DFT results

r2SCAN+rVV10 shifted to the HSE06 gap gives Cs4TlSbCl12 [I41/amd] a calculated onset energy in excess of the band gap Eg of 0.38 eV, a threshold energy for direct absorption of 10 per micrometer of 4.09 eV, a 589 nm absorption coefficient due to k-conserving transitions of 0.19 per μm and an ideal solar cell efficiency η (thickness L = 0.5 μm, direct absorption) of 14.3 %.
r2SCAN+rVV10 shifted to the HSE06 gap gives SrYCuTe3 [P21/m] a calculated onset energy in excess of the band gap Eg of 0.95 eV, a threshold energy for direct absorption of 10 per micrometer of 2.75 eV, a 589 nm absorption coefficient due to k-conserving transitions of 1.3 per μm and an ideal solar cell efficiency η (thickness L = 0.5 μm, direct absorption) of 13.4 %.
r2SCAN+U shifted to the HSE06 gap predicts that AgMnF6 [P-1] has a calculated onset energy in excess of the band gap Eg of 0.18 eV, a threshold energy for direct absorption of 10 per micrometer of 4.00 eV, a 589 nm absorption coefficient due to k-conserving transitions of 0.00 per μm and an ideal solar cell efficiency η (thickness L = 0.5 μm, direct absorption) of 8.7 %.
r2SCAN+rVV10 shifted to the HSE06 gap predicts that RbBa2US5 [Immm] has a calculated onset energy in excess of the band gap Eg of 0.29 eV, a threshold energy for direct absorption of 10 per micrometer of 2.96 eV, a 589 nm absorption coefficient due to k-conserving transitions of 0.00 per μm and an ideal solar cell efficiency η (thickness L = 0.5 μm, direct absorption) of 11.3 %.
r2SCAN shifted to the HSE06 gap predicts that orthorhombic barium lead oxide has a calculated onset energy in excess of the band gap Eg of 0.55 eV, a threshold energy for direct absorption of 10 per micrometer of 1.50 eV, a 589 nm absorption coefficient due to k-conserving transitions of 13 per μm and an ideal solar cell efficiency η (thickness L = 0.5 μm, direct absorption) of 10.1 %.
r2SCAN+rVV10 shifted to the HSE06 gap gives Ra2Ca2Bi2S [I4/mmm] a calculated onset energy in excess of the band gap Eg of 0.03 eV, a threshold energy for direct absorption of 10 per micrometer of 1.80 eV, a 589 nm absorption coefficient due to k-conserving transitions of 15 per μm and an ideal solar cell efficiency η (thickness L = 0.5 μm, direct absorption) of 29.8 %.
r2SCAN shifted to the HSE06 gap predicts that NaCrSnS4 [Pm] has a calculated onset energy in excess of the band gap Eg of 0.81 eV, a threshold energy for direct absorption of 10 per micrometer of 3.04 eV, a 589 nm absorption coefficient due to k-conserving transitions of 0.00 per μm and an ideal solar cell efficiency η (thickness L = 0.5 μm, direct absorption) of 6.8 %.
r2SCAN+rVV10 shifted to the HSE06 gap predicts that ordered Rb0.5K0.5SnBi [P3m1] has a calculated onset energy in excess of the band gap Eg of 0.11 eV, a threshold energy for direct absorption of 10 per micrometer of 1.38 eV, a 589 nm absorption coefficient due to k-conserving transitions of 39 per μm and an ideal solar cell efficiency η (thickness L = 0.5 μm, direct absorption) of 0.6 %.
r2SCAN+rVV10 shifted to the HSE06 gap predicts that C16H6Cl2N4 [P21/c] has a calculated onset energy in excess of the band gap Eg of 0.14 eV, a threshold energy for direct absorption of 10 per micrometer of 2.30 eV, a 589 nm absorption coefficient due to k-conserving transitions of 0.00 per μm and an ideal solar cell efficiency η (thickness L = 0.5 μm, direct absorption) of 15.2 %.
r2SCAN shifted to the HSE06 gap gives YCuSnSe3 [P21/m] a calculated onset energy in excess of the band gap Eg of 0.42 eV, a threshold energy for direct absorption of 10 per micrometer of 2.50 eV, a 589 nm absorption coefficient due to k-conserving transitions of 0.90 per μm and an ideal solar cell efficiency η (thickness L = 0.5 μm, direct absorption) of 18.4 %.
r2SCAN shifted to the HSE06 gap predicts that TlAgZnF6 [P-31c] has a calculated onset energy in excess of the band gap Eg of 0.33 eV, a threshold energy for direct absorption of 10 per micrometer of 3.52 eV, a 589 nm absorption coefficient due to k-conserving transitions of 0.00 per μm and an ideal solar cell efficiency η (thickness L = 0.5 μm, direct absorption) of 9.3 %.
r2SCAN shifted to the HSE06 gap gives Nb2Pd3S8 [Pbam] a calculated onset energy in excess of the band gap Eg of 0.12 eV, a threshold energy for direct absorption of 10 per micrometer of 1.70 eV, a 589 nm absorption coefficient due to k-conserving transitions of 28 per μm and an ideal solar cell efficiency η (thickness L = 0.5 μm, direct absorption) of 29.4 %.
r2SCAN shifted to the HSE06 gap gives Sr4GeN4 [C2/c] a calculated onset energy in excess of the band gap Eg of 0.45 eV, a threshold energy for direct absorption of 10 per micrometer of 2.92 eV, a 589 nm absorption coefficient due to k-conserving transitions of 0.0092 per μm and an ideal solar cell efficiency η (thickness L = 0.5 μm, direct absorption) of 11.9 %.
r2SCAN+rVV10 shifted to the HSE06 gap predicts that wurtzite aluminium antimonide [P63mc] has a calculated onset energy in excess of the band gap Eg of 0.79 eV, a threshold energy for direct absorption of 10 per micrometer of 2.84 eV, a 589 nm absorption coefficient due to k-conserving transitions of 0.050 per μm and an ideal solar cell efficiency η (thickness L = 0.5 μm, direct absorption) of 9.5 %.
r2SCAN shifted to the HSE06 gap predicts that BaRu(AsO4)2 [P-3] has a calculated onset energy in excess of the band gap Eg of 0.00 eV, a threshold energy for direct absorption of 10 per micrometer of 1.95 eV and an ideal solar cell efficiency η (thickness L = 0.5 μm, direct absorption) of 17.6 %.
r2SCAN shifted to the HSE06 gap+SOC gives Sr3PbTe4 [Pmmm] a calculated onset energy in excess of the band gap Eg of 0.10 eV, a threshold energy for direct absorption of 10 per micrometer of 1.87 eV and an ideal solar cell efficiency η (thickness L = 0.5 μm, direct absorption) of 25.0 %.
r2SCAN+rVV10 shifted to the HSE06 gap predicts that FrTiTe2 [C2/c] has a calculated onset energy in excess of the band gap Eg of 0.41 eV, a threshold energy for direct absorption of 10 per micrometer of 2.85 eV, a 589 nm absorption coefficient due to k-conserving transitions of 0.31 per μm and an ideal solar cell efficiency η (thickness L = 0.5 μm, direct absorption) of 14.2 %.
r2SCAN+rVV10 shifted to the HSE06 gap predicts that RbBiPo2 [R-3m] has a calculated onset energy in excess of the band gap Eg of 0.16 eV, a threshold energy for direct absorption of 10 per micrometer of 1.51 eV, a 589 nm absorption coefficient due to k-conserving transitions of 32 per μm and an ideal solar cell efficiency η (thickness L = 0.5 μm, direct absorption) of 25.0 %.
r2SCAN+rVV10 shifted to the HSE06 gap gives Ba8Sb5I [I-4] a calculated onset energy in excess of the band gap Eg of 0.04 eV, a threshold energy for direct absorption of 10 per micrometer of 1.96 eV, a 589 nm absorption coefficient due to k-conserving transitions of 26 per μm and an ideal solar cell efficiency η (thickness L = 0.5 μm, direct absorption) of 30.4 %.
r2SCAN+rVV10 shifted to the HSE06 gap gives C36H34O2 [P-1] a calculated onset energy in excess of the band gap Eg of 0.08 eV, a threshold energy for direct absorption of 10 per micrometer of 2.48 eV, a 589 nm absorption coefficient due to k-conserving transitions of 0.00 per μm and an ideal solar cell efficiency η (thickness L = 0.5 μm, direct absorption) of 8.3 %.
r2SCAN+rVV10 shifted to the HSE06 gap gives Rb3PaSe4 [Cmmm] a calculated onset energy in excess of the band gap Eg of 0.36 eV, a threshold energy for direct absorption of 10 per micrometer of 3.08 eV, a 589 nm absorption coefficient due to k-conserving transitions of 0.00 per μm and an ideal solar cell efficiency η (thickness L = 0.5 μm, direct absorption) of 9.7 %.
r2SCAN+rVV10 shifted to the HSE06 gap predicts that PdSnSe4 [C2/m] has a calculated onset energy in excess of the band gap Eg of 0.55 eV, a threshold energy for direct absorption of 10 per micrometer of 1.19 eV, a 589 nm absorption coefficient due to k-conserving transitions of 60 per μm and an ideal solar cell efficiency η (thickness L = 0.5 μm, direct absorption) of 6.2 %.
r2SCAN shifted to the HSE06 gap+SOC predicts that ordered Bi2Te1.5Se1.5 [R3m] has a calculated onset energy in excess of the band gap Eg of 0.01 eV, a threshold energy for direct absorption of 10 per micrometer of 0.98 eV, a 589 nm absorption coefficient due to k-conserving transitions of 72 per μm and an ideal solar cell efficiency η (thickness L = 0.5 μm, direct absorption) of 5.0 %.
r2SCAN shifted to the HSE06 gap gives Bi2MoO6 [Cmce] a calculated onset energy in excess of the band gap Eg of 0.31 eV, a threshold energy for direct absorption of 10 per micrometer of 3.09 eV, a 589 nm absorption coefficient due to k-conserving transitions of 2.4 per μm and an ideal solar cell efficiency η (thickness L = 0.5 μm, direct absorption) of 21.2 %.